Pd7ScTe2 in I4/mmm by DFT-r2SCAN -> hull distance 44 meV per atom, crystal binding energy relative to isolated atoms 4.24 eV per atom, electronic density of states at the Fermi level N(EF) 0.51 per eV per atom, Sommerfeld parameter γ from the bare DOS at EF 12.0 mJ/(mol K²), ρ 9.55 g cm⁻³, heat of formation with spin-orbit effects included -0.508 eV per atom
Cr3Si in Fm-3m, uniaxially strained by -1.6% along [001] by PBEsol+DMFT -> Sommerfeld constant 16.048 mJ/(mol K²)